Computed values

According to r2SCAN, Y4In3Ga [Pmm2] has a log moment slope with log volume of -0.53 and a hydrostatic bulk modulus of 63.4 GPa.